formula, space group, functional, result
Ru4RhAl5, P4/mmm, r2SCAN, unit cell volume (Z = 1) 132.5 Å³; volume per atom 13.25 Å³
wurtzite AlAs, -, PBE, unit-cell volume 94.16 Å³; number of formula units Z 2
Nb6MoCo5, Immm, PBEsol, unit-cell volume (24 atoms) 346.4 Å³
monoclinic NiIrTi2Si2, P21/m, r2SCAN, conventional cell volume (12 atoms) 164.7 Å³
Fe5Co3, Im-3m, EAM (force field), unit-cell volume 183.2 Å³; number of formula units Z 2
zinc-blende GaP, -, PBEsol+D3, cell volume V (Z = 4) 160.9 Å³
HoNi2P2, I4/mmm, r2SCAN, conventional cell volume 137.5 Å³; number of atoms in the cell 10
TaWMoP3, P3m1, SevenNet-0 (machine-learned potential), unit cell volume (Z = 1) 90.07 Å³
rhombohedral Cu4BaAs2, R-3m, r²SCAN+rVV10, "cell volume V (hexagonal axes, 21 atoms) 369.6 Å³; volume per atom 17.60 Å³"
In2SnS, I-42d, PBEsol, cell volume V (Z = 4) 488.6 Å³
CaCu5-type Ni5Y, -, r2SCAN, unit cell volume 79.50 Å³; number of atoms in the cell 6
A15 W3Si, Pm-3n, r2SCAN, conventional cell volume (Z = 2) 118.5 Å³
Cs2NbI6, Fm-3m, r2SCAN, unit cell volume 1583 Å³; number of formula units Z 4
orthorhombic VCoCdO4, Imma, r2SCAN, conventional cell volume 324.8 Å³; number of formula units Z 4
orthorhombic SnGa2GeS6, Fdd2, HSEsol, unit cell volume 3768 Å³; number of formula units Z 16
rhombohedral Zn2Cd3Cl10, R-3m, r2SCAN, volume of the conventional unit cell (hexagonal axes) 1360 Å³; number of formula units Z 3